RuRh6Pt (P4/mmm, #123) | r2SCAN | CIELAB lightness: 92 | CIELAB a*: 0.00 | color parameter b*: 3 | colour coordinate C* (CIELAB): 3
La2RhSi2 (C2/m, #12) | r2SCAN | CIELAB lightness: 73 | CIELAB a*: 5 | color parameter b*: 0.00 | colour coordinate C* (CIELAB): 5
Cu7Al (Fm-3m) | r2SCAN | CIELAB lightness: 85 | CIELAB a*: 2 | color parameter b*: 11 | colour coordinate C* (CIELAB): 11
CaAu6In (Pm-3) | r2SCAN | CIELAB lightness: 80 | CIELAB a*: 2 | color parameter b*: 8 | colour coordinate C* (CIELAB): 8
ordered Hf0.2Ti0.8Rh (P4/mmm, #123) | r2SCAN | CIELAB lightness: 72 | CIELAB a*: 5 | color parameter b*: -2 | colour coordinate C* (CIELAB): 5
Zr4RhC2 (Cmcm) | r2SCAN | CIELAB lightness: 73 | CIELAB a*: 2 | color parameter b*: 5 | colour coordinate C* (CIELAB): 5
Au3AlBi2 (Pm, #6) | r2SCAN | CIELAB lightness: 89 | CIELAB a*: 0.00 | color parameter b*: 1 | colour coordinate C* (CIELAB): 1
CaMg9Rh2 (I41/amd, #141) | r2SCAN | CIELAB lightness: 86 | CIELAB a*: 1 | color parameter b*: 0.00 | colour coordinate C* (CIELAB): 1
Sc3HfNi4 (I4/mmm, #139) | r2SCAN | CIELAB lightness: 66 | CIELAB a*: -1 | color parameter b*: -3 | colour coordinate C* (CIELAB): 3
Ca3Mg4Pd4 (Immm) | r2SCAN | CIELAB lightness: 86 | CIELAB a*: -1 | color parameter b*: 11 | colour coordinate C* (CIELAB): 11
Mg2ZrZn4 (Immm, #71) | r2SCAN | CIELAB lightness: 81 | CIELAB a*: 3 | color parameter b*: -1 | colour coordinate C* (CIELAB): 3
Zr6ON2 (Pnnm, #58) | r2SCAN | CIELAB lightness: 73 | CIELAB a*: 1 | color parameter b*: 2 | colour coordinate C* (CIELAB): 2
La3Pd4Cu4 (Immm, #71) | r2SCAN | CIELAB lightness: 76 | CIELAB a*: 1 | color parameter b*: 5 | colour coordinate C* (CIELAB): 5